Calculated properties

| formula | symmetry | case | theory | result |
|---|---|---|---|---|
| osmium ruthenium nitride (OsRuN4) | P2/m | 1 + 1 superlattice | HSEsol | average DOS within approximately ±0.4 eV of the Fermi level 0.184 states/eV per atom |
| ordered Mg0.5Zn0.5Se | Pna2_1 | - | r²SCAN+rVV10 | K/G 2.74; P-wave velocity VP 4.52 km s⁻¹; transverse sound velocity 2.24 km s⁻¹; Debye-averaged speed of sound 2.51 km s⁻¹; ΘD 259 K; minimum phonon thermal conductivity 0.60 W/m·K |
| ordered In0.25Al0.75Sb | P-43m | In monovacancy (VIn) | HSE06 hybrid DFT | (2-/3-) defect level above the top of the valence band 0.88 eV; (2-/3-) defect level below the bottom of the conduction band 0.63 eV |
| Sc5RhPt2 intermetallic | Pbam | - | r2SCAN meta-GGA | average Bader charge of Sc 1.51 e; average Bader charge of Rh -2.63 e; average Bader charge of Pt -2.45 e |